According to PBEsol, with HSE06's band energies, AlCdGaS4 [I-4, #82] has a relative contribution of acoustic phonons to the resistivity for conduction electrons, to the nearest 5 per cent of 5 %, a momentum relaxation time τm of electrons of 33 fs, a best-axis electron mobility from a full-matrix-element calculation of 230 cm2/V·s, a magnitude of the thermoelectric power α for electron doping of 10¹⁸ cm⁻³ within that model of 280 μV K⁻¹, a HSE06 electron DOS effective mass of 0.25 m_0 and a basal-plane electron mobility (tetragonal, trigonal or hexagonal crystal) of 230 cm2/V·s.